compound; space group; case; theory; remark; result
orthorhombic Au3Zn4; Immm; -; r2SCAN meta-GGA; -; "mean Bader charge (Au) -0.69 e; mean Bader charge (Zn) 0.51 e"
cubic YSc3O6; Ia-3; Y-site Ge; the study of a defect (r2SCAN, against HSE06's band edges); -; defect's formation energy in mid-gap, under the growth that favours it 0.21 eV
MoCr; Pm-3m; -; MS-PBEl; doubtful: it includes the strain energy of another functional's geometry; formation energy 0.1 eV per atom
Y2NiPt; Pmn21; -; r2SCAN meta-GGA; -; resistivity times mean free path along worst axis 23.2 ×10⁻¹⁶ Ω m²
Y3RuN; Cmcm; -; r2SCAN meta-GGA; -; volume 20 Å³ per atom
SrSnH6; Fm-3m; -; r2SCAN meta-GGA; -; volume 19 Å³ per atom
cubic Nb2RuCu; Fm-3m; -; BEEF-vdW; -; volume 16 Å³ per atom
trigonal Sn2GeSe3; P3m1; -; r2SCAN meta-GGA; -; volume 26 Å³ per atom
ThTaN3; Pm-3m; (110) surface; r2SCAN+rVV10; -; surface energy 0.8 J/m²
orthorhombic Mn2CoAl2B2; Cmmm; -; r2SCAN meta-GGA; -; "log moment slope with log volume 2.39; hydrostatic bulk modulus 145 GPa"
rhombohedral TaNi4Be(10-14); R3m; NM calculation; r2SCAN meta-GGA; -; surface energy 2.8 J/m²
monoclinic Y5S7; C2/m; -; r2SCAN meta-GGA; -; states at the Fermi level 0.12 per eV per atom
hexagonal ScRuP; P-62m; -; r2SCAN meta-GGA; -; "mean on site force constant (Sc) 154 N/m; mean on site force constant (Ru) 193 N/m; mean on site force constant (P) 191 N/m"
hexagonal Er3NiAl3Ge2; P-62m; -; r2SCAN meta-GGA; -; "interband ε2 (0.5 eV) 32; interband ε2 (0.75 eV) 8.4; interband ε2 (1 eV) 12; interband ε2 (1.25 eV) 20; interband ε2 (1.5 eV) 23; interband ε2 (2 eV) 18"
Ba2SnTe2F2; P-4m2; -; r2SCAN+rVV10; -; volume 30 Å³ per atom
monoclinic BaCF(010); C2/m; film thickness 10.8 Å; HSE06 hybrid DFT; -; surface electron affinity 0.8 eV
monoclinic Hg2CdSe3; Cc; -; r2SCAN+rVV10; -; "density 7.21 g/cm³; energy above competing phases 20 meV/atom; cohesive energy 2.21 eV/atom"
monoclinic RhSnTe; P2_1/c; -; r2SCAN + spin-orbit coupling; The undoped crystal's own electrons and holes change the coefficient by 10 μV/K or more up to 10¹⁸ per cm³ at 300 K, up to 10¹⁹ at 600 K and up to 10²⁰ at 900 K, and the second set's often at heavier doping and lower temperature too. Those values hang on the gap, and on giving electrons and holes the same relaxation time. r2SCAN usually makes a gap too narrow. HSE06 gives these bands a gap of 0.49 eV; "undoped Seebeck coefficient with scattering by density of states (300 K) 89 μV/K; undoped Seebeck coefficient with scattering by density of states (600 K) 38 μV/K; undoped Seebeck coefficient with scattering by density of states (900 K) 26 μV/K"
hexagonal La6RhSn2; P-62m; -; r2SCAN meta-GGA; -; "nearest neighbours (La–Rh) 3.00 Å; nearest neighbours (La–Sn) 3.40 Å"
monoclinic Rb2CdZn2S4; C2/m; -; r2SCAN+rVV10; -; "energy above hull 15 meV/atom; cohesive energy 3.18 eV/atom; density 4.19 g/cm³"
NaMgZnF6; P42nm; -; r2SCAN meta-GGA; -; "plasma frequency 0.74 eV; rms Fermi velocity 0.51 ×10⁵ m/s; resistivity times mean free path 63.1 ×10⁻¹⁶ Ω m²; lowest plasma frequency 0.35 eV; highest plasma frequency 0.87 eV; resistivity times mean free path along best axis 51.8 ×10⁻¹⁶ Ω m²"
orthorhombic perovskite bismuth indate; Pna2_1; -; Boltzmann equation in r2SCAN; -; "share of the lattice thermal conductivity that is tunnelling between modes at 300 K by the Boltzmann equation in r2SCAN 14.75 %; ratio of the best direction's lattice thermal conductivity to the worst's at 300 K by the Boltzmann equation in r2SCAN 1.18; lattice thermal conductivity in its worst direction at 300 K by the Boltzmann equation in r2SCAN 2.85 W/(m K); mean width of the phonons, as a share of their frequency, at 300 K by the Boltzmann equation in r2SCAN 4.02 %; mean lattice thermal conductivity at 300 K by the Boltzmann equation in r2SCAN 3.06 W/(m K)"
BaZr(BO3)2; R-3; Zr vacancy, in the growth that favours it most; r2SCAN with HSE06 band edges; -; "formation energy with Fermi level at valence band top (charge +3) 6.13 eV; formation energy with Fermi level at valence band top (charge 0) 6.64 eV; formation energy with Fermi level at valence band top (charge -1) 8.97 eV; formation energy with Fermi level at valence band top (charge -2) 10.60 eV; formation energy with Fermi level at valence band top (charge -3) 12.64 eV; formation energy with Fermi level at valence band top (charge -4) 15.31 eV"
tetragonal Mg3PN; P4/mbm; mobile holes (h⁺); HSE06 + spin-orbit coupling; -; highest power factor over relaxation time (with a coefficient of at least 100 microvolt per K, 600 K) 18 ×10¹⁰ W/(m K² s)